DFT results

With r2SCAN, we obtain for EuNi6S8 (space group R-3) a plasma energy of 0.97 eV, a root-mean-square Fermi velocity of 1.22 ×10⁵ m/s, a λ × ρ_0 of 71.8 ×10⁻¹⁶ Ω m², a lowest plasma frequency ω_p of 0.90 eV, a ħω_p (max) of 1.10 eV and a best-axis ρλ of 61.5 ×10⁻¹⁶ Ω m². With r2SCAN, we obtain for V4RuIr5 (space group P4/mmm) a plasma energy of 6.09 eV, a root-mean-square Fermi velocity of 4.44 ×10⁵ m/s, a λ × ρ_0 of 6.39 ×10⁻¹⁶ Ω m², a lowest plasma frequency ω_p of 4.83 eV, a ħω_p (max) of 6.63 eV and a best-axis ρλ of 5.17 ×10⁻¹⁶ Ω m². With r2SCAN, we obtain for Ni3Pt3Al2 (space group Pmmm) a plasma energy of 4.07 eV, a root-mean-square Fermi velocity of 4.37 ×10⁵ m/s, a λ × ρ_0 of 14.3 ×10⁻¹⁶ Ω m², a lowest plasma frequency ω_p of 3.95 eV, a ħω_p (max) of 4.30 eV and a best-axis ρλ of 13.7 ×10⁻¹⁶ Ω m². Calculations on Mn2PtN (space group Pmmn) with r2SCAN yield a plasma energy of 2.70 eV, a root-mean-square Fermi velocity of 3.49 ×10⁵ m/s, a λ × ρ_0 of 25.5 ×10⁻¹⁶ Ω m², a lowest plasma frequency ω_p of 2.26 eV, a ħω_p (max) of 2.92 eV and a best-axis ρλ of 21.7 ×10⁻¹⁶ Ω m². With r2SCAN, we obtain for YTa2Ru2 (space group I4/mmm) a plasma energy of 3.43 eV, a root-mean-square Fermi velocity of 3.89 ×10⁵ m/s, a λ × ρ_0 of 16.9 ×10⁻¹⁶ Ω m², a lowest plasma frequency ω_p of 3.39 eV, a ħω_p (max) of 3.44 eV and a best-axis ρλ of 16.8 ×10⁻¹⁶ Ω m². With r2SCAN, we obtain for Mg14ZnAl (space group Amm2) a plasma energy of 5.97 eV, a root-mean-square Fermi velocity of 8.94 ×10⁵ m/s, a λ × ρ_0 of 13.1 ×10⁻¹⁶ Ω m², a lowest plasma frequency ω_p of 5.92 eV, a ħω_p (max) of 6.04 eV and a best-axis ρλ of 12.9 ×10⁻¹⁶ Ω m². With r2SCAN, we obtain for RhIr2Pt6 (space group Fmmm) a plasma energy of 6.76 eV, a root-mean-square Fermi velocity of 4.36 ×10⁵ m/s, a λ × ρ_0 of 5.32 ×10⁻¹⁶ Ω m², a lowest plasma frequency ω_p of 6.43 eV, a ħω_p (max) of 6.92 eV and a best-axis ρλ of 5.08 ×10⁻¹⁶ Ω m². Calculations on Hf6NbRh5 (space group Immm) with r2SCAN yield a plasma energy of 3.72 eV, a root-mean-square Fermi velocity of 3.66 ×10⁵ m/s, a λ × ρ_0 of 14.1 ×10⁻¹⁶ Ω m², a lowest plasma frequency ω_p of 3.23 eV, a ħω_p (max) of 4.37 eV and a best-axis ρλ of 11.2 ×10⁻¹⁶ Ω m². Calculations on MgAlC (space group R-3m) with r2SCAN+rVV10 yield a plasma energy of 2.64 eV, a root-mean-square Fermi velocity of 7.10 ×10⁵ m/s, a λ × ρ_0 of 51.6 ×10⁻¹⁶ Ω m², a lowest plasma frequency ω_p of 2.02 eV, a ħω_p (max) of 2.90 eV and a best-axis ρλ of 43.9 ×10⁻¹⁶ Ω m². With r2SCAN, we obtain for Zr2AsPS2 (space group Imm2) a plasma energy of 1.59 eV, a root-mean-square Fermi velocity of 3.24 ×10⁵ m/s, a λ × ρ_0 of 70.7 ×10⁻¹⁶ Ω m², a lowest plasma frequency ω_p of 0.76 eV, a ħω_p (max) of 2.50 eV and a best-axis ρλ of 30.6 ×10⁻¹⁶ Ω m². Calculations on HfZr2Ru3 (space group P4/mmm) with r2SCAN yield a plasma energy of 4.48 eV, a root-mean-square Fermi velocity of 7.81 ×10⁵ m/s, a λ × ρ_0 of 19.6 ×10⁻¹⁶ Ω m², a lowest plasma frequency ω_p of 4.36 eV, a ħω_p (max) of 4.53 eV and a best-axis ρλ of 19.5 ×10⁻¹⁶ Ω m². Calculations on Ca3Sn4Te8 (space group C2/m) with r2SCAN+rVV10 yield a plasma energy of 1.77 eV, a root-mean-square Fermi velocity of 4.33 ×10⁵ m/s, a λ × ρ_0 of 72.5 ×10⁻¹⁶ Ω m², a lowest plasma frequency ω_p of 1.54 eV, a ħω_p (max) of 1.99 eV and a best-axis ρλ of 59.0 ×10⁻¹⁶ Ω m². With r2SCAN, we obtain for ordered ZnIn0.5Ga1.5 (space group C2/m) a plasma energy of 5.45 eV, a root-mean-square Fermi velocity of 8.95 ×10⁵ m/s, a λ × ρ_0 of 15.6 ×10⁻¹⁶ Ω m², a lowest plasma frequency ω_p of 4.79 eV, a ħω_p (max) of 6.08 eV and a best-axis ρλ of 13.2 ×10⁻¹⁶ Ω m². Calculations on Ba4GaBr3 (space group P2/c) with r2SCAN+rVV10 yield a plasma energy of 1.34 eV, a root-mean-square Fermi velocity of 2.29 ×10⁵ m/s, a λ × ρ_0 of 72.1 ×10⁻¹⁶ Ω m², a lowest plasma frequency ω_p of 1.27 eV, a ħω_p (max) of 1.42 eV and a best-axis ρλ of 67.1 ×10⁻¹⁶ Ω m². Calculations on Mg4MnNb3N8 (space group R-3m) with r2SCAN yield a plasma energy of 3.60 eV, a root-mean-square Fermi velocity of 3.81 ×10⁵ m/s, a λ × ρ_0 of 15.7 ×10⁻¹⁶ Ω m², a lowest plasma frequency ω_p of 2.55 eV, a ħω_p (max) of 4.02 eV and a best-axis ρλ of 12.6 ×10⁻¹⁶ Ω m². With r2SCAN, we obtain for Ni2Al (space group Pnma) a plasma energy of 4.99 eV, a root-mean-square Fermi velocity of 4.36 ×10⁵ m/s, a λ × ρ_0 of 9.10 ×10⁻¹⁶ Ω m², a lowest plasma frequency ω_p of 4.92 eV, a ħω_p (max) of 5.09 eV and a best-axis ρλ of 8.77 ×10⁻¹⁶ Ω m².